DFT results

We ran PBEsol+DMFT on CoMo in Pm-3m (remark: not the ground state) and found that its Sommerfeld coefficient γ is 27.44 mJ/(mol K²). When Ta5Mo2 in R-3m is calculated with PBEsol+DMFT, the Sommerfeld coefficient γ is 16.618 mJ/(mol K²). When VTaSi2AsP in P4mm is calculated with PBEsol+DMFT, the Sommerfeld coefficient γ is 4.716 mJ/(mol K²). We ran PBEsol+DMFT on Al6MoNb in P4/mmm and found that its Sommerfeld coefficient γ is 12.720 mJ/(mol K²). We ran PBEsol+DMFT on Pt4IrCo5Gd2 in Immm and found that its Sommerfeld coefficient γ is 155.4 mJ/(mol K²). When Co7In in Fm-3m (at 5 GPa) is calculated with PBEsol+DMFT, the Sommerfeld coefficient γ is 93.76 mJ/(mol K²). We ran PBEsol+DMFT on Ir3Fe in Pm-3m and found that its Sommerfeld coefficient γ is 17.148 mJ/(mol K²). When Co5TaTi4 in P4/mmm is calculated with PBEsol+DMFT, the Sommerfeld coefficient γ is 49.59 mJ/(mol K²). We ran PBEsol+DMFT on MoV2S4Se2 in P3m1 and found that its Sommerfeld coefficient γ is 27.054 mJ/(mol K²). When Pd2V in Cmcm (keeping the VCu2 lattice) is calculated with PBEsol+DMFT, the Sommerfeld coefficient γ is 8.004 mJ/(mol K²). We ran PBEsol+DMFT on Fe6InSi in P-6m2 and found that its Sommerfeld coefficient γ is 197.84 mJ/(mol K²). When PdNiPt2Si2 in P-4m2 is calculated with PBEsol+DMFT, the Sommerfeld coefficient γ is 1.500 mJ/(mol K²). When Ni2CoGe in P4/mmm is calculated with PBEsol+DMFT, the Sommerfeld coefficient γ is 26.820 mJ/(mol K²). When Nb4N3 in R-3m is calculated with PBEsol+DMFT, the Sommerfeld coefficient γ is 8.162 mJ/(mol K²). We ran PBEsol+DMFT on Mn4ZrTa in F-43m (keeping the HfZrMn4 lattice) and found that its Sommerfeld coefficient γ is 54.882 mJ/(mol K²). We ran PBEsol+DMFT on SnNi4Y in Cmmm and found that its Sommerfeld coefficient γ is 15.588 mJ/(mol K²).